Calculated properties

La<sub>2</sub>Cu<sub>2</sub>O<sub>5</sub> (space group No. 6) by r²SCAN+U -> cell volume V (9 atoms) 146.0 Å³
Y<sub>3</sub>Co<sub>8</sub>Zn (space group No. 160) by DFT (r2SCAN) -> cell volume V (hexagonal axes) 530.3 Å³, number of atoms in the cell 36, volume per atom 14.73 Å³
LuSc<sub>2</sub>InN<sub>4</sub> (space group No. 47) by DFT (PBEsol) -> cell volume V 96.14 Å³, number of atoms in the cell 8
Sr2Zn3AlSi4 (space group P-4m2) by DFT (r2SCAN) -> cell volume V 194.2 Å³, number of atoms in the cell 10, volume per atom 19.42 Å³
Be8B2Cl5F17 (space group Pmm2) by DFT (r2SCAN) -> cell volume V 544.6 Å³, number of atoms in the cell 32
1T-platinum diselenide by PBE+D3(BJ) -> cell volume V 59.32 Å³, number of atoms in the cell 3, volume per atom 19.77 Å³
SiS<sub>2</sub> (silicon disulfide) (space group No. 154) by MACE-MPA-0 (machine-learned potential) -> cell volume V 203.1 Å³, number of atoms in the cell 9
CaNdBi (space group No. 139) by r²SCAN+rVV10 -> cell volume V (Z = 4) 386.6 Å³
Li2ZnGeS4 (space group I-4) by hybrid DFT (HSE06) -> cell volume V 321.3 Å³, number of formula units Z 2, volume per atom 20.08 Å³
SnSi<sub>5</sub> (space group No. 119) by DFT (PBEsol) -> cell volume V (Z = 2) 265.7 Å³
AgAuSe (space group No. 194) by DFT (r2SCAN) (remark: doubtful: it relaxed to a cell whose proportions differ from the given one's by over 8%) -> cell volume V (Z = 2) 122.8 Å³
CaMgFe<sub>2</sub>Ti<sub>2</sub>(PO<sub>4</sub>)<sub>6</sub> (space group No. 146) by r²SCAN+U -> cell volume V (hexagonal axes, Z = 3) 1344 Å³, volume per atom 12.44 Å³
VPdAu (space group No. 107) by DFT (r2SCAN) -> cell volume V 90.46 Å³, number of atoms in the cell 6
Li<sub>2</sub>HgSiSe<sub>3</sub>Te (space group No. 9) by MACE-MPA-0 (machine-learned potential) -> cell volume V 857.7 Å³, number of atoms in the cell 32
rutile-type calcium chloride by DFT (r2SCAN) -> cell volume V 170.5 Å³, number of atoms in the cell 6, volume per atom 28.41 Å³
CoNiAs (space group P4/nmm) by OFR2 -> cell volume V 72.46 Å³, number of atoms in the cell 6
Sn<sub>3</sub>Ge<sub>2</sub>Si (space group No. 8) by DFT (r2SCAN) -> cell volume V 337.3 Å³, number of atoms in the cell 12, volume per atom 28.11 Å³
Pd6Pt2Ag (space group Immm) by DFT (r2SCAN) -> cell volume V 273.6 Å³, number of formula units Z 2
Cd<sub>3</sub>CTe (space group No. 47) by SevenNet-l3i5 (machine-learned potential) -> cell volume V 119.8 Å³, number of formula units Z 1
TiPSe (space group No. 71) by hybrid DFT (HSE06) -> cell volume V 194.9 Å³, number of formula units Z 4
Ru<sub>6</sub>Ge<sub>2</sub>Si (space group No. 189) by HISS -> cell volume V (Z = 1) 117.9 Å³
NbV<sub>3</sub>O<sub>10</sub> (space group No. 1) by DFT (PBEsol) -> cell volume V 264.4 Å³, number of formula units Z 1
Ti<sub>3</sub>N<sub>4</sub> (titanium(IV) nitride) (space group No. 166) by DFT (r2SCAN) -> cell volume V (hexagonal axes, 21 atoms) 208.0 Å³
hexagonal delafossite copper scandium oxide by DFT (PBEsol) -> cell volume V 100.2 Å³, number of atoms in the cell 8, volume per atom 12.53 Å³